{"formula": "BiSb3Te6", "sg": "Cm", "case": "Te on Bi's site", "xc": "r2SCAN+rVV10 with HSE06 band edges", "no. of unpaired electrons for defect charge +1": 0.00, "no. of unpaired electrons for defect charge 0": 1}
{"formula": "SrTeO4", "sg": "Pbcn", "case": "O self-interstitial (O_i)", "xc": "r2SCAN with HSE06 band edges", "remark": "further charges may be stable", "no. of unpaired electrons for defect charge +1": 1, "no. of unpaired electrons for defect charge 0": 0.00, "no. of unpaired electrons for defect charge -1": 1, "no. of unpaired electrons for defect charge -2": 0.00}
{"formula": "PdGeSeS2", "sg": "C2/m", "case": "Ge-on-Pd antisite (Ge_Pd)", "xc": "r2SCAN+rVV10 with HSE06 band edges", "remark": "further charges may be stable", "no. of unpaired electrons for defect charge +1": 1, "no. of unpaired electrons for defect charge 0": 0.00}
{"formula": "3R-WSe2", "sg": "R3m", "case": "Br on Se's site, site 3a at 0 0 0.42", "xc": "r2SCAN+rVV10 with HSE06 band edges", "no. of unpaired electrons for defect charge +1": 0.00, "no. of unpaired electrons for defect charge 0": 1}